{"compound": "Ga2AsP", "space_group": "P-4m2", "method": "HSE06 hybrid DFT", "volume [Å³ per atom]": 21.6}
{"compound": "SSe6Sn8Te", "space_group": "Cmmm, no. 65", "method": "PET-OMAD-S (machine-learned potential)", "remark": "without LO-TO splitting", "highest zone-center phonon frequency [cm⁻¹]": 159}
{"compound": "As4Ga2In5P3", "space_group": "Cm, no. 8", "system": "neutral v_In (site 3 of 5), 42 atoms per supercell", "method": "HSE06 hybrid DFT", "calculated gap between filled and empty levels [eV]": 0.000, "net spin moment of the cell [μB]": 1, "largest spin moment on one atom [μB]": 0.116}
{"compound": "AlGa3N3P", "space_group": "R3m, no. 160", "system": "+1% (0001) biaxial strain", "method": "M05", "calculated band gap [eV]": 1.77}